Simulation summary

crystal; theory; SFE slope dγ_SF/dc [mJ/m² per at.%]; SFE of the pure metal [mJ/m²]; solute misfit volume [Å³]
Ca impurity in Ru; DFT (r2SCAN); -51.676; 702.062; 8.000